First-principles data

| Formula | Space group | Case | Functional | Remark | Surface energy σ [J m⁻²] |
|---|---|---|---|---|---|
| black phosphorus (P) | - | (010) facet, P-terminated, with P beneath | r2SCAN+rVV10 | - | 0.22 |
| In$_4$Ti$_8$CN$_3$ | No. 164 | (10$\bar{1}$0) facet | r²SCAN | - | 1.60 |
| AlBeCuSiPN$_5$ | No. 20 | (111) facet | r²SCAN | may be polar | 2.38 |
| Ti$_7$La$_4$Pb$_4$O$_{24}$ | No. 139 | (001) facet | r²SCAN | - | 0.66 |
| Cd31SnSe24S8 | P1 | (100) surface | r²SCAN | - | 0.31 |
| BaMg2Sn2 | P4/nmm | (102) surface | r²SCAN | - | 0.67 |
| ordered In$_{0.75}$Ga$_{0.25}$P$_{0.25}$Sb$_{0.75}$ | No. 160 | (11$\bar{2}$0) facet, 8.8-Å-thick slab | r²SCAN | - | 0.44 |
| ordered ScMg$_{0.5}$Zn$_{1.5}$ | No. 164 | (10$\bar{1}$0) facet, terminated by a half layer of MgZn, with ScZn beneath | r²SCAN | - | 1.43 |
| KSrTiRuO6 | Pmmm | (101) surface | r²SCAN | may be polar | 1.86 |
| NiCoFeMnB$_4$ | No. 25 | (110) facet | r²SCAN | - | 2.09 |
| Co3Ni | Pm-3m | (111) surface, 10.0 Å film | r²SCAN | - | 2.31 |
| HoV6Sn6 | P6/mmm | (0001) surface, ending in half a plane of Sn over Sn | r²SCAN | - | 1.53 |
| InI$_2$Br | No. 1 | (1$\bar{1}$0) facet | r2SCAN+rVV10 | - | 0.21 |
| rock-salt LuN | - | (100) facet | r²SCAN | - | 1.32 |
| Rh$_6$BaB$_4$ | No. 191 | (21$\bar{3}$0) facet | r²SCAN | - | 1.54 |
| Bi$_3$Ca$_7$O$_2$ | No. 139 | (107) facet | r2SCAN+rVV10 | - | 0.71 |
| UGeS | No. 129 | (100) facet, UGeS-terminated, with UGeS beneath | r²SCAN | - | 1.20 |
| MgCd2HgTe4 | R3m | (11-20) surface, 11.5 Å film | r2SCAN+D3(BJ)-ATM | doubtful: it includes the strain energy of another functional's geometry | 0.35 |
| ullmannite-type IrSbSe | - | (100) facet, SbSe-terminated, with 2 Ir beneath | r²SCAN | - | 1.19 |
| ordered MgSiAs$_{1.5}$P$_{0.5}$ | No. 5 | (100) facet, terminated by a half layer of As, with MgSi beneath | r²SCAN | - | 1.01 |
| delta-TiU$_2$ | - | (10$\bar{1}$1) facet | r²SCAN | - | 2.02 |
| Ni$_3$PdCo | No. 8 | (010) facet, 7.6-Å-thick slab | PBEsol | - | 2.42 |
| TiBaS$_3$ | No. 36 | (110) facet | r²SCAN | perhaps lowered by a distortion | 0.31 |
| Ir$_2$MoTi$_3$ | No. 164 | (11$\bar{2}$0) facet | r²SCAN | - | 2.77 |